First-principles data

Within hybrid DFT (HSE06), Ta$_3$Ge$_5$As in C2 is found to have a unit cell volume of 288.5 Å³, a number of formula units Z of 2 and a volume per atom of 16.03 Å³.

cadmium magnesium sulfide (Cd$_6$MgS$_7$) in R3m was studied in rev-vdW-DF2, where its unit cell volume (hexagonal axes) equals 1075 Å³ and its number of atoms in the cell equals 42.

Mg$_6$Rh$_4$Pt$_2$Al intermetallic in I4/mmm was studied in DFT (r2SCAN), where its volume of the conventional unit cell (Z = 2) equals 393.1 Å³ and its volume per atom equals 15.12 Å³.

Rb2PbO3 in Cmc21 was studied in DFT (PBE), where its unit cell volume (24 atoms) equals 511.7 Å³.

Within r²SCAN+D4, FrNa2P in Pmmn is found to have a volume of the conventional unit cell of 258.9 Å³ and a number of formula units Z of 2.

Within PET-OMat-S (machine-learned potential), cadmium nickel silicide (CdNi$_2$Si$_2$) in I4/mmm is found to have a volume of the conventional unit cell of 146.6 Å³ and a number of atoms in the cell of 10.

Within hybrid DFT (HSE06), Pb3TiO5 in P21 is found to have a unit cell volume (Z = 2) of 339.5 Å³.

ZnVAs$_2$S$_6$ in C2 was studied in r²SCAN+rVV10, where its unit-cell volume equals 410.2 Å³ and its number of atoms in the cell equals 20.